Calculated properties

When CuGaGeS4 (I-4) (300 K) is calculated with r2SCAN meta-GGA, the ω at 50% κ_ph accumulation is 49 1/cm and the ω at 90% κ_ph accumulation is 75 1/cm.
We ran r2SCAN meta-GGA on corundum-type Mg4Nb2O9 (300 K) and found that its ω at 50% κ_ph accumulation is 85 1/cm and its ω at 90% κ_ph accumulation is 160 1/cm.
We ran r2SCAN+U on BaMn3O12P3 (Imma) (600 K) and found that its ω at 50% κ_ph accumulation is 55 1/cm and its ω at 90% κ_ph accumulation is 325 1/cm.
When GaGeSb (P-3m1) (600 K) is calculated with r2SCAN+rVV10, the ω at 50% κ_ph accumulation is 43 1/cm and the ω at 90% κ_ph accumulation is 96 1/cm.
When Gd2O4Sr (Fd-3m) (600 K) is calculated with r2SCAN meta-GGA, the ω at 50% κ_ph accumulation is 43 1/cm and the ω at 90% κ_ph accumulation is 109 1/cm.